Simulation summary

A sheet of InSbGeTe4 (R3m) (2 layers) was studied in r2SCAN+rVV10, where its cleavage energy equals 0.35 J/m2.
Within HSE06+D3, a freestanding sheet of Zr2Se3Te (Cm, #8) (thickness of 2 layers) is found to have a cleavage energy of 0.25 J/m2.